Cd2SnSiAs4 (space group I-4)
functional: r2SCAN+rVV10
shear modulus: 29 GPa
Young's modulus: 76 GPa

CaZrGe2O7 (space group C2)
functional: r2SCAN meta-GGA
calculated least direct gap: 4.86 eV

Li2PtF6 (space group P4_2/mnm, tetragonal)
functional: r2SCAN meta-GGA
bulk modulus: 57 GPa

Im-3m Fe(110)/Fm-3m SrO(100)
functional: r2SCAN+rVV10 with HSE06 band edges
remark: this method failed a lab check: a barrier's change between two metals on one substrate
electron barrier: 1.63 eV
hole barrier: 3.15 eV

HfTi4Se10 (space group P-3m1)
functional: r2SCAN+rVV10
plasma frequency: 0.97 eV
rms Fermi velocity: 2.76 ×10⁵ m/s
resistivity times mean free path: 170 ×10⁻¹⁶ Ω m²
lowest plasma frequency: 0.29 eV
highest plasma frequency: 1.17 eV
resistivity times mean free path along best axis: 120 ×10⁻¹⁶ Ω m²

tetragonal YNbO4 (space group I41/a), N on O's site
functional: r2SCAN with HSE06 band edges
remark: further charges may be stable
transition level above valence band (+3/+2): 1.65 eV
transition level below conduction band (+3/+2): 3.80 eV
transition level above valence band (+2/+1): 1.79 eV
transition level below conduction band (+2/+1): 3.66 eV

Pb4SnSe5 (space group R-3m, rhombohedral), pressurized to 1.5 GPa
functional: GFN1-xTB (tight binding)
volume: 25 Å³/atom

ZrPdGe (space group P2_1/m, monoclinic)
functional: r2SCAN meta-GGA
resistivity times mean free path along worst axis: 75.6 ×10⁻¹⁶ Ω m²

SrCaZnN2 (space group I4mm, tetragonal)
functional: r2SCAN meta-GGA
electron Frohlich coupling: 1.45
electron polaron binding: 67 meV
electron polaron mass: 0.52 m_e
hole Frohlich coupling: 2.26
hole polaron binding: 109 meV
hole polaron mass: 2.0 m_e

BaSr2Mg (space group P4mm, tetragonal)
functional: r2SCAN meta-GGA
electrons per atom (filled shells, Ba 5p): 6.0
band centre from the Fermi level (filled shells, Ba 5p): -14.46 eV

GdInS2 (space group R-3m, rhombohedral)
functional: MS1
calculated band gap: 0.9 eV

Mg2ZnHg4Te7 (space group R3m)
functional: PET-MAD-S 1.6 (machine-learned potential)
formation energy: -0.5 eV/atom

thortveitite-type In2Si2O7, Si interstitial, at the allowed chemical potentials that minimize its formation energy
functional: r2SCAN with HSE06 band edges
remark: further charges may be stable
formation energy with Fermi level at valence band top (charge +4): -6.29 eV
formation energy with Fermi level at valence band top (charge +3): -3.19 eV
formation energy with Fermi level at valence band top (charge +1): 3.18 eV
formation energy with Fermi level at valence band top (charge 0): 6.89 eV

I4/mmm MoSi2(001)/Pa-3 PtP2(110)
functional: r2SCAN+rVV10
shortest distance across: 2.25 Å
interface dipole: -0.447 eV

LaPt2Zn5 (space group Immm)
functional: r2SCAN meta-GGA
reflectance (450 nm): 60 %
reflectance (550 nm): 69 %
reflectance (633 nm): 73 %
reflectance (650 nm): 74 %

ordered Mg0.25Hg0.75S0.5Te0.5 (space group Amm2, orthorhombic)
functional: r2SCAN meta-GGA
formation energy: -0.5 eV/atom

ordered Zn0.4Mg0.6Te (space group I-4m2, tetragonal)
functional: MGGAC
calculated band gap: 3.0 eV

Ca5AgO6 (space group C2/m)
functional: HSE06 hybrid DFT
calculated band gap: 1.6 eV

Mg2AlTi3S8 (space group R-3m, rhombohedral)
functional: r2SCAN meta-GGA
calculated whole band gap of the insulating spin: 1.84 eV

CsLiSO4 (space group Pnma), holes
functional: r2SCAN+SOC
Seebeck coefficient at 900 K (doping 1e+18 per cm³): 850 μV/K
Seebeck coefficient at 900 K (doping 1e+19 per cm³): 651 μV/K
Seebeck coefficient at 900 K (doping 1e+20 per cm³): 453 μV/K
Seebeck coefficient at 900 K (doping 1e+21 per cm³): 256 μV/K

La3BiPO (space group P2_1/m, monoclinic)
functional: r2SCAN+rVV10
electrons per atom (filled shells, La 5d): 1.8
band centre from the Fermi level (filled shells, La 5d): -2.92 eV
electrons per atom (filled shells, La 4f): 0.2
band centre from the Fermi level (filled shells, La 4f): -2.80 eV
electrons per atom (filled shells, Bi 6s): 1.6
band centre from the Fermi level (filled shells, Bi 6s): -10.65 eV

AgMn3I8 (space group C2/m, monoclinic)
functional: r2SCAN+U+rVV10
formation energy: -0.7 eV/atom

magnesite (MgCO3) (space group R-3c)
functional: r2SCAN+U
formation energy: -2.3 eV/atom
measured: formation enthalpy = -1095.8 kJ/mol (magnesite, 298.15 K)

NiV (space group Pm-3m)
functional: HSE06 hybrid DFT
remark: doubtful: the cell is unstable against strain in DFT
elastic constant C11: 164.4 GPa
elastic constant C12: 383.5 GPa
elastic constant C44: -22.13 GPa

RhPdSn (space group P6_3/mmc, hexagonal)
functional: r2SCAN meta-GGA
mean Bader charge (Rh): -0.55 e
mean Bader charge (Pd): -0.26 e
mean Bader charge (Sn): 0.80 e

Hf3SeS5 (space group R3)
functional: rVV10
hole mass (harmonic mean over directions): 0.681 m_e

half-Heusler ErNiSb, n-type conduction
functional: r2SCAN+SOC
remark: The undoped crystal's own electrons and holes change the coefficient by 10 μV/K or more up to 10¹⁹ per cm³ at 600 K and up to 10²⁰ at 900 K, and the second set's often at heavier doping and lower temperature too. Those values, of which some even have their sign reversed, hang on the gap, and on giving electrons and holes the same relaxation time. In the DFT code and without spin-orbit coupling, HSE06 gives these bands a gap of 0.42 eV
Seebeck coefficient at 900 K (doping 1e+18 per cm³): 22 μV/K
Seebeck coefficient at 900 K (doping 1e+19 per cm³): -50 μV/K
Seebeck coefficient at 900 K (doping 1e+20 per cm³): -287 μV/K
Seebeck coefficient at 900 K (doping 1e+21 per cm³): -146 μV/K

CsAlSiO4 (space group Pna21)
functional: r2SCAN meta-GGA
strongest infrared line: 961 cm-1
strongest infrared line's intensity: 982 km/mol
total infrared intensity: 4442 km/mol
highest polar longitudinal frequency: 1163 cm-1

Nb6NiRh (space group Pm-3, cubic)
functional: r2SCAN meta-GGA
magnetic moment: 0.0 μB/atom

AgAl(SO4)2 (space group C2/m, monoclinic), n-type conduction
functional: HSE06+SOC
highest power factor over relaxation time (300 K): 3.2 ×10¹⁰ W/(m K² s)
highest power factor over relaxation time (600 K): 8.6 ×10¹⁰ W/(m K² s)
highest power factor over relaxation time (900 K): 15 ×10¹⁰ W/(m K² s)

RhTe6Br3 (space group R-3c, rhombohedral)
functional: r2SCAN shifted to the HSE06 gap+SOC
calculated onset above band gap: 0.29 eV
onset of direct absorption at 10 per μm: 1.97 eV
direct absorption at 589 nm: 17 per μm
efficiency of an ideal solar cell 0.5 μm thick by direct absorption: 24.1 %

SrAu2SiSSe3 (space group P1, triclinic)
functional: evGW@r2SCAN
calculated smallest direct gap: 2.905 eV